Calculated properties

| Compound | Symmetry | Theory | Calculated absorption edge offset above Eg [eV] | Photon energy at which the direct absorption coefficient reaches 10 μm⁻¹ [eV] | α at 589 nm (direct transitions only) [per μm] | Ideal solar conversion efficiency of a 0.5 micron thick PV cell without phonon-assisted absorption [%] |
|---|---|---|---|---|---|---|
| C12H11NO6 | P-1 | r2SCAN+rVV10 shifted to the HSE06 gap | 0.00 | 3.17 | 0.00 | 3.1 |
| Bi4(BO3)4(O2) | P-1 | r2SCAN shifted to the HSE06 gap | 0.26 | 5.55 | 8.3 | 21.1 |
| La3MoO7 | Cmcm | r2SCAN+U shifted to the HSE06 gap | 0.43 | 3.47 | 0.73 | 9.4 |
| SrAgScSe3 | Pnma | r2SCAN shifted to the HSE06 gap | 0.50 | 2.85 | 0.83 | 17.4 |
| Li2Ca2BiSb | P-6m2 | r2SCAN shifted to the HSE06 gap with spin–orbit coupling | 0.86 | 2.14 | 9.3 | 6.7 |
| Pb3CuO4 | Cmcm | r2SCAN+rVV10 shifted to the HSE06 gap | 0.07 | 2.71 | 0.00 | 9.0 |
| Ga2GeV12S24 | Imm2 | r2SCAN shifted to the HSE06 gap | 0.16 | 1.50 | 13 | 27.7 |
| titanium disulfide (TiS2) | P6_3/mmc | r2SCAN+rVV10 shifted to the HSE06 gap | 0.56 | 1.23 | 23 | 12.1 |
| BaLuCuSe2S | Cmcm | r2SCAN shifted to the HSE06 gap | 0.77 | 3.75 | 0.00 | 7.4 |
| MgInMoO4 | Imma | r2SCAN+U shifted to the HSE06 gap | 1.37 | 4.34 | 0.00 | 3.0 |
| SrCaTe2 | P4/mmm | r2SCAN+rVV10 shifted to the HSE06 gap | 0.82 | 3.38 | 0.00 | 2.6 |
| ZrHTeBr | R3m | r2SCAN+rVV10 shifted to the HSE06 gap | 0.43 | 2.49 | 0.00 | 10.8 |